DFT results

| compound | symmetry | theory | electron Fröhlich coupling constant | electron polaron binding energy [meV] | conduction-band polaron mass [mₑ] | Fröhlich α (holes) | Eb (hole polaron) [meV] | polaron mass for holes [mₑ] |
|---|---|---|---|---|---|---|---|---|
| orthorhombic Dy2Se3 | Pnma, No. 62 | r²SCAN | 0.959 | 24 | 0.50 | 1.12 | 28 | 0.62 |
| half-Heusler ZrCoSb | - | r²SCAN | 0.536 | 19 | 1.8 | 0.459 | 16 | 1.4 |
| β-BeO | - | r²SCAN | 1.54 | 213 | 0.79 | 3.12 | 442 | 4.6 |
| RbLuO2 | R-3m | r²SCAN | 2.49 | 150 | 0.95 | 4.23 | 259 | 7.1 |